Calculations on monoclinic Se2O2F2 (space group C2) with r2SCAN+rVV10 yield a principal EFG component V_zz at the F site of 19.4 ×10²¹ V/m² and an asymmetry parameter η of the F EFG tensor of 0.08.
With r2SCAN, we obtain for a random alloy of ZnGeAs0.5P1.5 (space group I-42d) a heat of formation of -0.3 eV atom⁻¹.